Simulation summary

Compound; Symmetry; Functional; Result
Ag5Si; Amm2; r2SCAN meta-GGA; "volume of the unit cell (12 atoms) 203.0 Å³; volume per atom 16.92 Å³"
YAgSnCl6; P-31c; r2SCAN+rVV10; "volume of the unit cell 492.1 Å³; number of formula units Z 2"
ScBa₂O₃; Immm; HISS; "volume of the unit cell 218.7 Å³; number of atoms in the cell 12"
scandium(III) nitride; P4₂/mnm; GAM; volume of the unit cell (8 atoms) 122.1 Å³
Mg2NiGeO5; Cm; r2SCAN meta-GGA; volume of the unit cell (Z = 2) 177.5 Å³
Ti2PdAgGa4; Amm2; DFT (PBEsol); volume of the unit cell (16 atoms) 253.1 Å³
2H-SiGe; -; revPBE; "volume of the unit cell 89.68 Å³; number of formula units Z 2"
antiperovskite Ca₃GeN; -; DFT (PBE); volume of the unit cell (Z = 1) 111.7 Å³